Computed values

With r2SCAN, we obtain for TaMnFeCo [F4̄3m] an elastic stiffness C11 of 278 GPa, an elastic stiffness C12 of 172 GPa and an elastic stiffness C44 of 123 GPa.